Q: What does r²SCAN give for rhombohedral Y2Mg2In (space group R-3m, #166)?
A: The field gradient Vzz (In) is 18.2 ×10²¹ V/m², the field gradient's asymmetry (In) is 0.00, the quadrupole coupling size (In) is 340 MHz and the highest NQR line (In) is 56.6 MHz.

Task: estimate the r2SCAN+rVV10 result for monoclinic Ge4Te3Se (space group P2/c, #13).
Answer: field gradient Vzz (Se) 4.09 ×10²¹ V/m² and field gradient's asymmetry (Se) 0.03